With DFT (r2SCAN), we obtain for K2NaAgF6 (Fm-3m) a cell volume (Z = 4) of 613.2 Å³.

Calculations on K2SrAu4 intermetallic (R-3m) with r²SCAN+rVV10 yield a volume of the conventional unit cell (hexagonal axes, Z = 3) of 704.3 Å³.

With PET-MAD-S 1.6 (machine-learned potential), we obtain for Sr4AsP3F4 (Cm) a unit cell volume of 474.8 Å³, a number of formula units Z of 2 and a volume per atom of 19.78 Å³.

With PET-MAD-S 1.6 (machine-learned potential), we obtain for lanthanum yttrium copper germanide (LaYCuGe) (Amm2) a unit cell volume of 196.5 Å³, a number of atoms in the cell of 8 and a volume per atom of 24.56 Å³.

With DFT-PBE, we obtain for AgAu3Se2 (R-3m) a volume of the unit cell (hexagonal axes, Z = 3) of 377.7 Å³.

With PBE+D3, we obtain for HfPtSn intermetallic (F-43m) a unit cell volume (Z = 4) of 253.4 Å³.

With DFT (r2SCAN), we obtain for TaNb2N3 (Amm2) a cell volume of 130.0 Å³ and a number of atoms in the cell of 12.

With PET-OMat-S (machine-learned potential), we obtain for niobium aluminum nitride (NbAlN2) (P3m1) a conventional cell volume of 48.19 Å³ and a number of formula units Z of 1.

Calculations on NbMn4Al8 intermetallic (I4/mmm) with DFT (r2SCAN) yield a unit-cell volume (26 atoms) of 378.6 Å³ and a volume per atom of 14.56 Å³.

Calculations on ScNi2In2 intermetallic (P4/nmm) with DFT-PBE yield a volume of the unit cell of 190.0 Å³ and a number of formula units Z of 2.

With DFT (r2SCAN), we obtain for PbGeO4 (Pnc2) a unit cell volume of 137.1 Å³ and a number of formula units Z of 2.

Calculations on gamma-indium monoselenide with optB86b-vdW yield a unit cell volume (hexagonal axes, 12 atoms) of 356.3 Å³.

Calculations on barium palladium antimonide (BaPd5Sb2) (Immm) with DFT (r2SCAN) yield a volume of the conventional unit cell of 335.5 Å³ and a number of formula units Z of 2.

Calculations on barium magnesium nitride (BaMgN12) (F222) with DFT (LDA) yield a volume of the unit cell (56 atoms) of 727.9 Å³.

With optB88-vdW, we obtain for Th2Ag intermetallic (I4/mcm) a volume of the conventional unit cell of 337.3 Å³, a number of atoms in the cell of 12 and a volume per atom of 28.11 Å³.

Calculations on B2O3 (P3121) with r²SCAN+rVV10 yield a volume of the conventional unit cell of 837.0 Å³ and a number of formula units Z of 9.

With PET-MAD-S 1.6 (machine-learned potential), we obtain for rubidium potassium copper arsenide (RbK2Cu3As2) (R-3m) a volume of the conventional unit cell (hexagonal axes, 24 atoms) of 602.0 Å³.

Calculations on Nb2AsP (Pc) with vdW-DF3-opt1 yield a cell volume V (8 atoms) of 132.9 Å³ and a volume per atom of 16.61 Å³.

With DFT (r2SCAN), we obtain for barium indium tin nitride (Ba2In2SnN4) (C2/m) a conventional cell volume (144 atoms) of 3136 Å³.

With MACE-MPA-0 (machine-learned potential), we obtain for lutetium scandium tantalum oxide (LuScTa2O8) (C2) a volume of the conventional unit cell of 280.2 Å³ and a number of atoms in the cell of 24.

Calculations on cadmium mercury zinc oxide (CdHgZn4O6) (P3m1) with PBEsol+D3(BJ) yield a unit cell volume (Z = 1) of 155.7 Å³ and a volume per atom of 12.98 Å³.

With DFT-PBEsol, we obtain for strontium silver fluoride (SrAg2F8) (I422) a volume of the unit cell of 350.7 Å³ and a number of atoms in the cell of 22.

With DFT-PBEsol, we obtain for InGa4P5 (R3m) a unit-cell volume (hexagonal axes) of 633.8 Å³, a number of atoms in the cell of 30 and a volume per atom of 21.13 Å³.

With DFT (r2SCAN), we obtain for SnGeSi2S8 (P3) a unit cell volume of 372.9 Å³, a number of formula units Z of 1 and a volume per atom of 31.08 Å³.